With HSE06 with spin–orbit coupling, we obtain for negative charge carriers (e⁻) in Ba<sub>2</sub>Cu<sub>2</sub>O<sub>5</sub> [No. 33] (remark: The electrons are so heavy that they may hop rather than move in bands, which the calculation assumes) a Seebeck coefficient at 900 K (doping 1e+18 per cm³) of -810 μV/K, a Seebeck coefficient at 900 K (doping 1e+19 per cm³) of -611 μV/K, a Seebeck coefficient at 900 K (doping 1e+20 per cm³) of -413 μV/K and a Seebeck coefficient at 900 K (doping 1e+21 per cm³) of -217 μV/K.
With HSE06 with spin–orbit coupling, we obtain for negative charge carriers (e⁻) in Ba<sub>2</sub>GeS<sub>4</sub> [No. 62] a Seebeck coefficient at 900 K (doping 1e+18 per cm³) of -638 μV/K, a Seebeck coefficient at 900 K (doping 1e+19 per cm³) of -441 μV/K, a Seebeck coefficient at 900 K (doping 1e+20 per cm³) of -249 μV/K and a Seebeck coefficient at 900 K (doping 1e+21 per cm³) of -91 μV/K.
With HSE06 with spin–orbit coupling, we obtain for electrons in CuPN2 [I-42d] a Seebeck coefficient at 900 K (doping 1e+18 per cm³) of -516 μV/K, a Seebeck coefficient at 900 K (doping 1e+19 per cm³) of -320 μV/K and a Seebeck coefficient at 900 K (doping 1e+20 per cm³) of -142 μV/K.
With r2SCAN with spin–orbit coupling, we obtain for negative charge carriers (e⁻) in InGeTaO<sub>6</sub> [No. 163] a Seebeck coefficient at 900 K (doping 1e+18 per cm³) of -595 μV/K, a Seebeck coefficient at 900 K (doping 1e+19 per cm³) of -400 μV/K, a Seebeck coefficient at 900 K (doping 1e+20 per cm³) of -230 μV/K and a Seebeck coefficient at 900 K (doping 1e+21 per cm³) of -125 μV/K.
Calculations on negative charge carriers (e⁻) in antifluorite sodium telluride with r2SCAN with spin–orbit coupling yield a Seebeck coefficient at 900 K (doping 1e+18 per cm³) of -457 μV/K, a Seebeck coefficient at 900 K (doping 1e+19 per cm³) of -264 μV/K and a Seebeck coefficient at 900 K (doping 1e+20 per cm³) of -104 μV/K.
With HSE06 with spin–orbit coupling, we obtain for electrons in La3Y13O24 [C2] a Seebeck coefficient at 900 K (doping 1e+18 per cm³) of -564 μV/K, a Seebeck coefficient at 900 K (doping 1e+19 per cm³) of -366 μV/K, a Seebeck coefficient at 900 K (doping 1e+20 per cm³) of -179 μV/K and a Seebeck coefficient at 900 K (doping 1e+21 per cm³) of -21 μV/K.
With r2SCAN with spin–orbit coupling, we obtain for negative charge carriers (e⁻) in vacancy-ordered double perovskite cesium hexachloroplatinate a Seebeck coefficient at 900 K (doping 1e+18 per cm³) of -705 μV/K, a Seebeck coefficient at 900 K (doping 1e+19 per cm³) of -507 μV/K, a Seebeck coefficient at 900 K (doping 1e+20 per cm³) of -310 μV/K and a Seebeck coefficient at 900 K (doping 1e+21 per cm³) of -123 μV/K.
Calculations on electrons in Al2GeO5 [Pnnm] with HSE06 with spin–orbit coupling yield a Seebeck coefficient at 900 K (doping 1e+18 per cm³) of -524 μV/K, a Seebeck coefficient at 900 K (doping 1e+19 per cm³) of -328 μV/K and a Seebeck coefficient at 900 K (doping 1e+20 per cm³) of -148 μV/K.